{"compound": "Bi2Fr4Hg", "space_group": "R-3m, No. 166", "method": "r2SCAN+rVV10", "V/N [Å³/atom]": 58}
{"compound": "Cu2S3Se3V2", "space_group": "Pm, No. 6", "method": "DFT-r2SCAN", "DOS near E_F (about ±0.2 eV) [states/eV per atom]": 0.532}